HISS predicts that Al1 Ni3 Zn3 [R-3m] has a volume of the unit cell (hexagonal axes) of 272.4 Å³ and a number of atoms in the cell of 21.
r²SCAN predicts that Cu6 F8 Sr1 [R-3] has a volume of the unit cell (hexagonal axes) of 558.7 Å³, a number of atoms in the cell of 45 and a volume per atom of 12.42 Å³.
r²SCAN predicts that Fe1 V1 [Pm-3m] has a volume of the unit cell (Z = 1) of 25.28 Å³.
r²SCAN predicts that Cs2KInF4 [Cm] has a volume of the unit cell (16 atoms) of 398.3 Å³.
HSE gives Al2Te3 [I41md] a volume of the unit cell (20 atoms) of 717.5 Å³.
r²SCAN predicts that Mg2CuAl3 [P63/mmc] has a volume of the unit cell (Z = 2) of 201.8 Å³ and a volume per atom of 16.82 Å³.
GGA-PBEsol gives NaLaTl2I6 [R3] a volume of the unit cell (hexagonal axes) of 1306 Å³ and a number of atoms in the cell of 30.
Stillinger-Weber (force field) predicts that Cd1 S4 Zn3 [P-43m] has a volume of the unit cell of 168.6 Å³ and a number of formula units Z of 1.